orthorhombic perovskite magnesium metagermanate | HSE06+BSE | index of refraction at 589 nm (excitons included) 1.972; vs lab value: MgGeO3 (phase not stated): refractive index 1.755 (at 589 nm, middle principal value)
Er$_{2}$Hg$_{3}$Ga in P3m1 | DFT (r2SCAN) | shear modulus of elasticity 32 GPa | E 84 GPa
BaBe$_{2}$Sb$_{2}$ in I4/mmm | SCAN (remark: doubtful: it includes the strain energy of another functional's geometry) | formation energy from the elements -0.39 eV per atom
SrRh6Si4 in P-6m2 | DFT (r2SCAN) | second-largest principal plasma energy ħω_p as a fraction of the largest 0.95 | solar absorptance of a flat surface 45 % | daylight transmittance at a film thickness of 10 nm 21 % | Q$_{LSP}$ (−ε′/ε″) at 633 nm 0.00 | reflectance at 633 nm 54 % | ΔR between polarizations at 633 nm 2 points
tetragonal SrSnO3 in I4/mcm, V on Sn's site | r2SCAN with HSE06 band edges | ZPL (h⁺ capture at q = 0) 2.54 eV | Franck–Condon shift for hole capture at charge 0 0.86 eV | avg. phonon energy (h⁺ capture at q = 0) 74 meV | Huang–Rhys factor (lower bound) for hole capture in the 0 charge state 11.7 | crossing-point barrier for nonradiative multiphonon hole capture by the center in charge state 0 0.82 eV | emission maximum assuming radiative hole capture by a center of charge 0 1.68 eV
YCoNi in P$\bar{6}$m2 | DFT (r2SCAN) | real permittivity ε′ at 633 nm 0.47 | ε″(633 nm) 28
rhombohedral Ba$_{2}$BiSbO$_{6}$ | rMS-RPBEl | CBM effective mass 0.34 m₀
MgNiPt2O6 in Cmmm, at 300 K | r2SCAN+U | single-grain lattice thermal conductivity κ$_{l}$ (a axis, 100 nm grain) 12 W/m·K | phonon thermal conductivity in the b direction inside one 100 nm grain 9.0 W/m·K | κ$_{L}$ ∥ c (within one 100 nm grain) 20 W/m·K
monoclinic NbAs$_{2}$(10$\bar{1}$)/cubic Xe(100) | r2SCAN+rVV10 with HSE06 band edges (remark: this method failed a lab check: a barrier's change between two metals on one substrate) | n-type SBH 3.99 eV | p-type SBH 2.98 eV
La$_{3}$GdN$_{4}$ in P1 | DFT (r2SCAN) | nearest-neighbour Gd–N distance 2.37 Å | nearest-neighbour La–N distance 2.47 Å
LaRuGe$_{3}$ in I4mm | DFT (r2SCAN) | a-axis plasma energy 3.5 eV | ω$_{p}$ (E ∥ c) 4.8 eV
teepleite (Na$_{2}$[B(OH)$_{4}$]Cl) | DFT (r2SCAN) | V$_{zz}$(Na) 1.01 ×10²¹ V/m² | Na-site field-gradient asymmetry parameter 0.40 | abs(C$_{Q}$) for Na 2.53 MHz | max. NQR freq. (Na) 1.30 MHz | V$_{zz}$(H) 4.09 ×10²¹ V/m² | H-site field-gradient asymmetry parameter 0.08